First-principles data

Zr2NbRu3Si3 [#38]; DFT (PBEsol); conventional cell volume 273.4 Å³; number of atoms in the cell 18
W2O3S3 [#35]; r2SCAN+rVV10; conventional cell volume (16 atoms) 346.8 Å³
rubidium hexafluoroscandate (Rb3ScF6) [#225]; MS0; conventional cell volume 807.2 Å³; number of atoms in the cell 40; volume per atom 20.18 Å³
K2AgSb [Cmcm]; DFT (PBEsol); conventional cell volume (16 atoms) 529.7 Å³
Ga2SeS [#44]; PET-OMat-S+D3(BJ) (machine-learned potential); conventional cell volume 736.5 Å³; number of formula units Z 8
RbBiInCl6 [F-43m]; r2SCAN meta-GGA; conventional cell volume (Z = 4) 1238 Å³
CsCl-type caesium iodide; DFT (PBEsol); conventional cell volume (2 atoms) 91.58 Å³; volume per atom 45.79 Å³
Mn2RuGa [#216]; r2SCAN meta-GGA; conventional cell volume (16 atoms) 222.9 Å³